Computed values

According to r2SCAN+rVV10, Sb₈Se₉ [R3̄m, No. 166] has a states at the Fermi level of 0.025 per eV per atom. According to r2SCAN+rVV10, Ba₂Rh₃ [P3̄m1, No. 164] has a states at the Fermi level of 1.53 per eV per atom. At the r2SCAN level, V₂NiPd [P4/mmm, No. 123] shows a states at the Fermi level of 0.94 per eV per atom. According to r2SCAN, Y₄Pd₁₅In [P4/mmm, No. 123] has a states at the Fermi level of 0.46 per eV per atom. At the r2SCAN level, Ba₄RhSb [C2/c, No. 15] shows a states at the Fermi level of 0.63 per eV per atom. At the r2SCAN level, Mg₈PdPt₂ [Immm, No. 71] shows a states at the Fermi level of 0.30 per eV per atom. According to r2SCAN, Sc₆Fe₂Ir [Immm, No. 71] has a states at the Fermi level of 0.86 per eV per atom. At the r2SCAN level, HfVSi [I4/mmm] shows a states at the Fermi level of 0.41 per eV per atom. At the r2SCAN level, LaMgAuZn [F-43m] shows a states at the Fermi level of 0.49 per eV per atom. According to r2SCAN, LaNiCuAs2 [I-4m2] has a states at the Fermi level of 0.50 per eV per atom. At the r2SCAN level, SrLaAu₂Ge₂ [Imm2, No. 44] shows a states at the Fermi level of 0.51 per eV per atom. At the r2SCAN level, Ca₄AgAuN₂ [Amm2, No. 38] shows a states at the Fermi level of 0.048 per eV per atom.